Hf₂S₄SeSnTe (No. 8) by r2SCAN+D3(BJ) -> volume of the conventional unit cell 460.0 Å³, number of atoms in the cell 18
fluorite-type cobalt disilicide by LAK -> unit-cell volume 152.6 Å³, number of atoms in the cell 12
CuAl (R-3m) by PET-MAD-S 1.6 (machine-learned potential) -> unit cell volume (hexagonal axes, Z = 3) 80.22 Å³, volume per atom 13.37 Å³
La2Zn15Al2 (R-3m) by r2SCAN -> conventional cell volume (hexagonal axes, Z = 3) 935.9 Å³